Calculated properties

YCI in C2/m, monoclinic was studied in r2SCAN+D4, where its unit cell volume (Z = 4) equals 298.7 Å³.
TcO2 (technetium dioxide) in P2_1/c, monoclinic was studied in r²SCAN, where its unit cell volume equals 129.5 Å³ and its number of formula units Z equals 4.